When Al8La7O24Y in No. 221 is calculated with r2SCAN meta-GGA, the r2SCAN gap without the coupling is 3.93 eV.

We ran r2SCAN meta-GGA on Ti2Nb3Ru5 in P4/mmm and found that its lattice constant a is 3.080 Å, its lattice constant c is 16.02 Å, its density is 9.613 g/cm³ and its mean distance to the nearest neighbour is 2.685 Å.

We ran GAM on Cs2Pb2O3 in R-3m (remark: without LO-TO splitting) and found that its highest zone-center phonon frequency is 562 cm-1.

When B4NbTa2 in No. 71 is calculated with r2SCAN meta-GGA, the colour CIELAB (L*) is 76, the colour CIELAB (a*) is 2, the colour CIELAB (b*) is 1 and the colour CIELAB (C*) is 3.